First-principles data

Al2Ga3N4P in Imm2 by HSE (remark: doubtful) → electron effective mass 0.25 electron masses
MgSi23 in Pm-3n, calculated at 600 K by r²SCAN → lattice thermal conductivity 4.3 W/(m K), isotopically pure lattice thermal conductivity 4.3 W/(m K), lattice thermal conductivity in 100 nm grains 2.9 W/(m K), lattice thermal diffusivity 2.4 mm²/s, isochoric heat capacity 1.78 MJ/(m³ K), heat capacity weighted anharmonic linewidth percent of frequency 2.3
FePdPtZn in I-4m2 by HSE → calculated band gap 0.00 eV
BiMnSn2Se5 in Cmc21 by r²SCAN+rVV10 → mean Bader basin volume (Bi) 24.3 Å³, mean Bader basin volume (Mn) 13.1 Å³, mean Bader basin volume (Sn) 24.6 Å³, mean Bader basin volume (Se) 31.0 Å³
Cr2Rh9Ir in P4/mmm by r²SCAN (remark: metallic, and in good metals electrons carry most of the heat) → bulk over shear modulus 1.59, longitudinal sound speed 6.13 km/s, transverse sound speed 3.59 km/s, mean sound speed 3.98 km/s, Debye temperature 495 K, minimum lattice thermal conductivity 1.3 W/(m K)
SrAsO3 in P1 by r²SCAN → shear modulus 21.5 GPa, Young's modulus 57.3 GPa, Poisson ratio 0.33, density 4.16 g/cm³, hydrostatic bulk modulus 53.1 GPa, universal anisotropy index 2.0
AgSc(SeO4)2 in C2/m by r²SCAN → field gradient Vzz (Se) -5.83 ×10²¹ V/m², field gradient's asymmetry (Se) 0.30
tetragonal CdSiAs2 (110)/cubic YN (100) junction by r²SCAN+rVV10 with HSE06 band edges → valence offset (film less substrate) 0.59 eV, conduction offset (film less substrate) 0.98 eV